* perovskite MgGeO3 (Pnma): LDA conventional cell volume 183.5 Å³, number of formula units Z 4
* W5Mo4 (I4/mmm, tetragonal): r2SCAN cell volume 284.2 Å³, number of atoms in the cell 18, volume per atom 15.79 Å³
* TaCd3 (Pm-3m, cubic): PBE unit-cell volume 78.88 Å³, number of formula units Z 1
* Li2CdGeS4 (Fmm2, orthorhombic): PBEsol (remark: doubtful: it relaxed to a cell whose proportions differ from the given one's by over 8%) unit cell volume 669.9 Å³, number of formula units Z 4
* Fe7CoRh6 (R-3): r2SCAN conventional cell volume (hexagonal axes) 551.9 Å³, number of formula units Z 3
* Sc2C (P-3m1, trigonal): LAK cell volume V 55.24 Å³, number of formula units Z 1, volume per atom 18.41 Å³
* ZrCl4 (P2/c, monoclinic): LDA unit cell volume (Z = 2) 244.3 Å³, volume per atom 24.43 Å³
* KCoF3 (P4/mmm, tetragonal): r2SCAN unit cell volume (5 atoms) 65.61 Å³, volume per atom 13.12 Å³
* ScCuAl (Amm2, orthorhombic): r2SCAN conventional cell volume 388.6 Å³, number of atoms in the cell 24, volume per atom 16.19 Å³
* HgBa2CoO4 (P4/mmm, tetragonal): PET-OMat-S (machine-learned potential) volume of the unit cell (8 atoms) 154.3 Å³
* CsNaZn2P2 (P-3m1, trigonal): vdW-DF unit cell volume 152.4 Å³, number of atoms in the cell 6, volume per atom 25.40 Å³
* RbDyO2 (R-3m, rhombohedral): r2SCAN unit cell volume (hexagonal axes) 204.5 Å³, number of atoms in the cell 12
* MgZnS2 (Cc, monoclinic): PBEsol unit cell volume 666.7 Å³, number of formula units Z 8, volume per atom 20.84 Å³
* SrGd2ThAs4 (P2/c, monoclinic): r2SCAN volume of the unit cell 439.5 Å³, number of formula units Z 2
* TiIn2 (I4/mmm, tetragonal): r2SCAN unit-cell volume (Z = 2) 126.8 Å³
* Cd3SbI3 (Pm-3m): PET-OMat-S (machine-learned potential) cell volume V (Z = 1) 237.7 Å³
* PdTi3Te6 (R-3, rhombohedral): r2SCAN volume of the unit cell (hexagonal axes) 762.9 Å³, number of atoms in the cell 30
* CdZnO2 (P-4m2, tetragonal): PW91 volume of the unit cell 58.02 Å³, number of atoms in the cell 4
* V2TaSn (Cmcm): HISS cell volume 255.6 Å³, number of atoms in the cell 16
* LiCuSn2 (P-3m1): r2SCAN cell volume (Z = 1) 84.64 Å³
* BeAl2P2 (P63/mmc, hexagonal): PBEsol conventional cell volume (Z = 2) 167.0 Å³, volume per atom 16.70 Å³
* Rb3VO4 (I-42m, tetragonal): r2SCAN volume of the conventional unit cell (Z = 2) 336.3 Å³
* Ni3N (P-6m2): PBEsol volume of the unit cell 37.59 Å³, number of atoms in the cell 4
* PdNi7Ge4 (P-3m1, trigonal): PBEsol unit-cell volume (Z = 1) 141.9 Å³